DFT results

We ran DD-RSH-CAM on Ga2Al2S2Te3Se (space group P1) and found that its computed band-gap energy is 3.1 eV.

When Sc<sub>3</sub>SbO<sub>7</sub> (space group C222<sub>1</sub>, no. 20) is calculated with r2SCAN, the DOS effective mass m<sub>d</sub>* of the conduction band is 3.2 m0, the conduction-band effective DOS at room temperature is 1.5e+20 cm⁻³, the energy separation to the next conduction band is 0.21 eV, the effective hole mass is 1.6 m0, the density-of-states mass m<sub>d</sub>* for holes is 1.8 m0 and the effective DOS N<sub>v</sub> (T = 300 K) is 6e+19 cm⁻³.

We ran DD-RSH-CAM on an O interstitial in palmierite-type barium orthovanadate and found that its trap level E<sub>t</sub> − E<sub>v</sub> (2+/+) is 1.82 eV, its trap depth E<sub>c</sub> − E<sub>t</sub> (2+/+) is 5.40 eV, its trap level E<sub>t</sub> − E<sub>v</sub> (+/0) is 2.15 eV, its trap depth E<sub>c</sub> − E<sub>t</sub> (+/0) is 5.07 eV, its trap level E<sub>t</sub> − E<sub>v</sub> (0/−) is 4.45 eV and its trap depth E<sub>c</sub> − E<sub>t</sub> (0/−) is 2.77 eV.

We ran HSE06 + spin-orbit coupling on free holes in PdMgY<sub>2</sub>O<sub>6</sub> (space group P2<sub>1</sub>/c, no. 14) and found that its maximum power factor per unit relaxation time (PF/τ) at room temperature is 12 ×10¹⁰ W/(m K² s), its maximum power factor per unit relaxation time (PF/τ) at 600 K is 21 ×10¹⁰ W/(m K² s) and its maximum power factor per unit relaxation time (PF/τ) at 900 K is 23 ×10¹⁰ W/(m K² s).

When TlCdBr2F (space group P21/m) is calculated with r²SCAN+rVV10 shifted to the HSE06 gap, the RI at 589 nm (vibration direction 18° from a) is 2.01, the n at 589 nm along the indicatrix axis 13° from the crystallographic c axis is 2.06 and the real part of the refractive index for E ∥ b at 589 nm is 2.06.

We ran PBEsol on CoHf<sub>2</sub>N (space group Cmcm, no. 63) and found that its mean atomic volume is 14 A^3/atom.

We ran HSE06 + spin-orbit coupling on In0.6875Al0.3125P/In0.3125Ga0.6875As0.8125P0.1875 on InP(001) and found that its conduction band step from In<sub>0.6875</sub>Al<sub>0.3125</sub>P to In<sub>0.3125</sub>Ga<sub>0.6875</sub>As<sub>0.8125</sub>P<sub>0.1875</sub> is -0.604 eV, its valence band step from In<sub>0.3125</sub>Ga<sub>0.6875</sub>As<sub>0.8125</sub>P<sub>0.1875</sub> to In<sub>0.6875</sub>Al<sub>0.3125</sub>P is -0.513 eV, its computed energy gap of In<sub>0.6875</sub>Al<sub>0.3125</sub>P is 1.835 eV and its computed energy gap of In<sub>0.3125</sub>Ga<sub>0.6875</sub>As<sub>0.8125</sub>P<sub>0.1875</sub> is 0.717 eV.

When Zr<sub>0.75</sub>Sr<sub>0.19</sub>La<sub>0.06</sub>O<sub>x</sub> glass is calculated with r²SCAN with HSE06's shift (remark: a learned potential made the glass), the computed optical band gap (Tauc) is 5.300 eV and the refractive index at 633 nm is 2.077.